Gd3Ru2Ge3 in Cmcm was studied in r²SCAN, where its nearest neighbours (Ru–Ge) equals 2.44 Å and its nearest neighbours (Gd–Ge) equals 2.96 Å.

the (001) inverse spinel MgGa2O4 surface in P4_122 (half a plane of Ga termination above MgGaO4, from the bulk band edges) was studied in HSE06, where its surface ionization energy equals 7.47 eV.

Within r²SCAN, LaMg7 in P-6m2 is found to have a reflectance (450 nm) of 73 %, a reflectance (550 nm) of 76 %, a reflectance (633 nm) of 77 % and a reflectance (650 nm) of 77 %.

Within r²SCAN, YPdCu in C2/m is found to have a colour CIELAB (L*) of 76, a colour CIELAB (a*) of 0.00, a colour CIELAB (b*) of 0.00 and a colour CIELAB (C*) of 1.

Within r²SCAN, SrSF in Cmce is found to have a static permittivity of 8.5.

Cs12O3Cl5 in P-62m was studied in r²SCAN+rVV10, where its field gradient Vzz (O) equals -1.10 ×10²¹ V/m², its field gradient's asymmetry (O) equals 0.78, its quadrupole coupling size (O) equals 0.681 MHz and its highest NQR line (O) equals 0.187 MHz.

PrCoIrO6 in P312 was studied in r²SCAN+U (remark: 4f levels left out), where its energy above hull equals 20 meV/atom, its density equals 7.12 g/cm³ and its formation energy with spin-orbit coupling equals -1.753 eV/atom.

Within r²SCAN + spin-orbit coupling, electrons in the conduction band of TmCuGe in P6_3/mmc (remark: The undoped crystal's own electrons and holes change the coefficient by 10 μV/K or more up to 10²¹ per cm³ at 300 K, up to 10²¹ at 600 K and up to 10²¹ at 900 K, and the second set's often at heavier doping and lower temperature too. Those values hang on the overlap, and on giving electrons and holes the same relaxation time. r2SCAN can close a real gap. In the DFT code and without spin-orbit coupling, HSE06 gives these bands no gap) is found to have a Seebeck coefficient at 300 K (doping 1e+18 per cm³) of -12 μV/K, a Seebeck coefficient at 300 K (doping 1e+19 per cm³) of -12 μV/K, a Seebeck coefficient at 300 K (doping 1e+20 per cm³) of -12 μV/K and a Seebeck coefficient at 300 K (doping 1e+21 per cm³) of -13 μV/K.

Nb2PtSe4S2 in C2/m was studied in r²SCAN+rVV10, where its mean Bader charge (Pt) equals 0.05 e, its mean Bader charge (Nb) equals 1.74 e, its mean Bader charge (Se) equals -0.55 e and its mean Bader charge (S) equals -0.67 e.

Within r²SCAN, Y3InO in Pm-3m (remark: without LO-TO splitting) is found to have a top optical phonon of 386 cm⁻¹.

Ce3FeAlS7 in P6_3 (300 K) was studied in r²SCAN, where its lattice thermal conductivity equals 0.85 W/(m K), its isotopically pure lattice thermal conductivity equals 0.86 W/(m K), its lattice thermal conductivity in 100 nm grains equals 0.76 W/(m K), its lattice thermal diffusivity equals 0.50 mm²/s, its isochoric heat capacity equals 1.70 MJ/(m³ K) and its heat capacity weighted anharmonic linewidth percent of frequency equals 5.3.

AgH2I3 in P-1 was studied in r²SCAN+rVV10, where its cohesive energy equals 2.09 eV/atom, its density equals 4.73 g/cm³ and its formation energy with spin-orbit coupling equals -0.045 eV/atom.